{"formula": "Ta4SrLi3O12", "sg": "Im-3, No. 204", "xc": "G0W0 from r2SCAN", "G0W0/r2SCAN relative band narrowing at E_F [%]": 0.00, "occupied quasiparticle bandwidth from one-shot GW on r2SCAN [eV]": 0.53, "G_0W_0(r²SCAN) QP spectral weight Z at the Fermi energy": 0.64}
{"formula": "Nb3SnBaKO9", "sg": "P3m1, No. 156", "xc": "G0W0 from r2SCAN", "G0W0/r2SCAN relative band narrowing at E_F [%]": 7, "occupied quasiparticle bandwidth from one-shot GW on r2SCAN [eV]": 0.74, "G_0W_0(r²SCAN) QP spectral weight Z at the Fermi energy": 0.62}
{"formula": "Ta4O7F5", "sg": "C2/m, No. 12", "xc": "G0W0 from r2SCAN", "G0W0/r2SCAN relative band narrowing at E_F [%]": 0.00, "occupied quasiparticle bandwidth from one-shot GW on r2SCAN [eV]": 0.40, "G_0W_0(r²SCAN) QP spectral weight Z at the Fermi energy": 0.58}